| formula | functional | remark | effective work function [eV] |
|---|---|---|---|
| MoW–a-ZrO$_{2}$ interface | r²SCAN | a learned potential made the glass; this method failed a lab check: effective work function on HfO₂ | 3.94 |
| PdPt–a-ZrO$_{2}$ interface | r²SCAN | a learned potential made the glass; this method failed a lab check: effective work function on HfO₂ | 5.00 |
| crystalline NbScC2 on amorphous Al2O3 with 7 O/nm² between them | r²SCAN | a learned potential made the glass; this method failed its lab check | 4.412 |
| crystalline AlMo on amorphous HfO2 with 7 O/nm² between them | r²SCAN | a learned potential made the glass; this method failed its lab check | 3.861 |
| Hf$_{3}$Sb–a-ZrO$_{2}$ interface | r²SCAN | a learned potential made the glass; this method failed a lab check: effective work function on HfO₂ | 3.70 |
| largely disordered Zr3Zn on amorphous HfO2 | r²SCAN | a learned potential made the glass; this method failed its lab check | 3.588 |
| crystalline Zr on amorphous ZrO2 with 7 O/nm² between them | r²SCAN | a learned potential made the glass; this method failed its lab check | 3.492 |
| largely disordered Sr3Cr on amorphous ZrO2 with 2 O/nm² between them | r²SCAN | a learned potential made the glass; this method failed its lab check | 3.373 |